Calculated properties

C7H3N2NaO6 (space group P3121, #152)
functional: r2SCAN+rVV10
constant-volume heat capacity at 50 K: 55 J/(mol K)
constant-volume heat capacity at 100 K: 106 J/(mol K)
constant-volume heat capacity at 200 K: 173 J/(mol K)
constant-volume heat capacity at 298 K: 226 J/(mol K)
constant-volume heat capacity at 600 K: 338 J/(mol K)
constant-volume heat capacity at 1000 K: 403 J/(mol K)

Gd2GeI2 (space group P-3m1, #164)
functional: r2SCAN+rVV10
constant-volume heat capacity at 50 K: 65.0 J/(mol K)
constant-volume heat capacity at 100 K: 102.0 J/(mol K)
constant-volume heat capacity at 200 K: 118.5 J/(mol K)
constant-volume heat capacity at 298 K: 121.5 J/(mol K)
constant-volume heat capacity at 600 K: 124.0 J/(mol K)
constant-volume heat capacity at 1000 K: 124.5 J/(mol K)

Cr4FeAgSe8 (space group F-43m, #216)
functional: DFT (r2SCAN)
constant-volume heat capacity at 50 K: 95 J/(mol K)
constant-volume heat capacity at 100 K: 217 J/(mol K)
constant-volume heat capacity at 200 K: 304 J/(mol K)
constant-volume heat capacity at 298 K: 328 J/(mol K)
constant-volume heat capacity at 600 K: 343 J/(mol K)
constant-volume heat capacity at 1000 K: 347 J/(mol K)

Fr2NaCmBr6 (space group Fm-3m, #225)
functional: r2SCAN+rVV10
constant-volume heat capacity at 50 K: 1.98 k_B per atom
constant-volume heat capacity at 100 K: 2.59 k_B per atom
constant-volume heat capacity at 200 K: 2.87 k_B per atom
constant-volume heat capacity at 298 K: 2.95 k_B per atom
constant-volume heat capacity at 600 K: 2.98 k_B per atom
constant-volume heat capacity at 1000 K: 2.99 k_B per atom